DFT results

Sc4Ag2HgAl (space group C2/m, no. 12); GGA-PBEsol; unit cell volume (16 atoms): 315.9 Å³
D03 V3Ga; r²SCAN; unit-cell volume (16 atoms): 223.2 Å³; volume per atom: 13.95 Å³
CsAgPb2F8 (space group P2/m, no. 10); r²SCAN; cell volume V: 246.8 Å³; number of formula units Z: 1; volume per atom: 20.57 Å³
BaHfSnTe5 (space group P1); r²SCAN; unit cell volume: 2655 Å³; number of formula units Z: 9
B2 PtAl; GGA-PBEsol; volume of the conventional unit cell: 28.78 Å³; number of formula units Z: 1; volume per atom: 14.39 Å³
AgAlS2 (space group P-4m2, no. 115); r2SCAN+D3(BJ)-ATM; conventional cell volume: 83.74 Å³; number of formula units Z: 1; volume per atom: 20.93 Å³
Ba2GdSbO6 (space group Fm-3m); r²SCAN; unit-cell volume (40 atoms): 612.9 Å³
Ni3Te2 (space group Cmcm, no. 63); BEEF-vdW; unit cell volume (20 atoms): 340.4 Å³
W2NbMo5 (space group C2/m, no. 12); r2SCAN+SOC; volume of the unit cell (Z = 2): 255.3 Å³
RbZn4SbO7 (space group P6_3mc, no. 186); r²SCAN; unit cell volume: 327.1 Å³; number of atoms in the cell: 26
ThNI (space group P4/nmm, no. 129); SevenNet-l3i5+D3(BJ) (machine-learned potential); cell volume V: 153.8 Å³; number of atoms in the cell: 6; volume per atom: 25.64 Å³
Sc2At3 (space group C2/m, no. 12); r2SCAN+rVV10; cell volume (20 atoms): 732.4 Å³